DFT results

r2SCAN predicts that a Ca2MgS3(10-13) slab [P-3m1] has a surface energy of 0.63 J/m².
r2SCAN predicts that LaSc2Ag2In2 [R-3m] has a plasma frequency of 1.90 eV, a rms Fermi velocity of 2.29 ×10⁵ m/s, a resistivity times mean free path of 34.2 ×10⁻¹⁶ Ω m², a lowest plasma frequency of 1.81 eV, a highest plasma frequency of 1.94 eV and a resistivity times mean free path along best axis of 31.5 ×10⁻¹⁶ Ω m².
r2SCAN predicts that Sr2AgIn3Al4 [P-4m2] has a nearest neighbours (In–Al) of 2.71 Å, a nearest neighbours (Ag–Al) of 2.74 Å and a nearest neighbours (Sr–Al) of 3.48 Å.
r2SCAN+U+rVV10 predicts that Cs3BaMn2Br9 [P-3m1] has a calculated band gap of 4.29 eV.
r2SCAN gives La4Pd12In [Im-3m] a wavelength (dip in reflectance) of 740 nm and a reflectance (dip in reflectance) of 44 %.
r2SCAN predicts that Tc2Al [I4/mmm] has a formation energy of -0.46 eV per atom.
a dielectric-dependent hybrid+SOC predicts that a β-(Al0.75In0.25)2O3/β-Al1.5In0.25Ga0.25O3 heterostructure on a (001) β-Ga2O3 substrate has an electron barrier from the first layer into the second of 0.046 eV, a calculated first layer's gap of 6.107 eV and a calculated second layer's gap of 6.210 eV.
r2SCAN gives Ca2Cu4InGa3 [P-4m2] a resistivity times mean free path along worst axis of 24.6 ×10⁻¹⁶ Ω m².